Computed values

## Ni2Pd2GeSi (space group P4mm)
r2SCAN meta-GGA results
E above hull: 0.0 meV/atom
cohesion energy: 4.88 eV/atom
density of states at the Fermi level: 0.14 per eV per atom
bare Sommerfeld coefficient: 2.04 mJ/(mol K²)
mass per unit volume: 9.15 g/cc

## TaNb2MoCo8 intermetallic (space group P3m1), under 5 GPa pressure
PBEsol+DMFT results
Sommerfeld coefficient γ: 63.97 mJ/(mol K²)

## Co6NiPd intermetallic (space group Pm), ordering with Pm symmetry, 67% of pairs unlike
PBEsol+DMFT results
Sommerfeld coefficient γ: 142.16 mJ/(mol K²)

## CaMg3Cu2 intermetallic (space group P6/mmm)
r2SCAN meta-GGA results
E above hull: 94 meV/atom
cohesion energy: 2.54 eV/atom
density of states at the Fermi level: 0.40 per eV per atom
bare Sommerfeld coefficient: 5.70 mJ/(mol K²)
mass per unit volume: 3.20 g/cc